{"compound": "InAlSeS2", "space_group": "Cmc21", "method": "r2SCAN+rVV10", "overall nucleus-to-nucleus thickness of the 2D sheet [Å]": 7.39, "bulk layer spacing d [Å]": 9.79, "minimum interlayer atom–atom distance [Å]": 3.88}
{"compound": "cobalt platinum telluride CoPt3Te8", "space_group": "No. 12", "method": "r2SCAN+rVV10", "overall nucleus-to-nucleus thickness of the 2D sheet [Å]": 2.91, "strain ε of the layer when freed from the bulk [%]": -3.2, "bulk layer spacing d [Å]": 5.33, "minimum interlayer atom–atom distance [Å]": 3.46}
{"compound": "TaSe2 (tantalum(IV) selenide)", "space_group": "No. 186", "method": "r2SCAN+rVV10", "overall nucleus-to-nucleus thickness of the 2D sheet [Å]": 3.33, "strain ε of the layer when freed from the bulk [%]": 0.0, "bulk layer spacing d [Å]": 6.47, "minimum interlayer atom–atom distance [Å]": 3.71}
{"compound": "Nb2 P1 Te2", "space_group": "No. 166", "method": "r2SCAN+rVV10", "overall nucleus-to-nucleus thickness of the 2D sheet [Å]": 6.36, "strain ε of the layer when freed from the bulk [%]": 0.0, "bulk layer spacing d [Å]": 9.89, "minimum interlayer atom–atom distance [Å]": 4.12}
{"compound": "strontium nickel germanide Sr2Ni2Ge", "space_group": "No. 166", "method": "r2SCAN+rVV10", "overall nucleus-to-nucleus thickness of the 2D sheet [Å]": 4.90, "strain ε of the layer when freed from the bulk [%]": 0.4, "bulk layer spacing d [Å]": 9.00, "minimum interlayer atom–atom distance [Å]": 4.01}
{"compound": "tantalum molybdenum selenide TaMo2Se6", "space_group": "No. 12", "method": "r2SCAN+rVV10", "overall nucleus-to-nucleus thickness of the 2D sheet [Å]": 3.64, "strain ε of the layer when freed from the bulk [%]": 0.0, "bulk layer spacing d [Å]": 6.54, "minimum interlayer atom–atom distance [Å]": 3.74}